DFT results

r2SCAN predicts that Ba2AgAu6 [Pm, monoclinic] has a unit cell volume (27 atoms) of 679.9 Å³ and a volume per atom of 25.18 Å³.